First-principles data

crystal	symmetry	system	functional	result
CdVPd2	#123	lattice fixed to that of MgVPd2	DFT (r2SCAN)	in-plane ρλ product 8.570 10⁻¹⁶ Ω m²; c-axis resistivity scaling figure of merit (ρ_0λ) 9.628 10⁻¹⁶ Ω m²
PdIn	#166	-	r2SCAN+SOC	in-plane ρλ product 11.95 10⁻¹⁶ Ω m²; c-axis resistivity scaling figure of merit (ρ_0λ) 7.801 10⁻¹⁶ Ω m²; E − E(P213) 145.8 meV per atom
HfPt2Cu	P4/mmm	-	DFT (r2SCAN)	in-plane ρλ product 22.17 10⁻¹⁶ Ω m²; c-axis resistivity scaling figure of merit (ρ_0λ) 6.600 10⁻¹⁶ Ω m²
La2RhAu	#160	-	DFT (r2SCAN)	in-plane ρλ product 30.40 10⁻¹⁶ Ω m²; c-axis resistivity scaling figure of merit (ρ_0λ) 30.71 10⁻¹⁶ Ω m²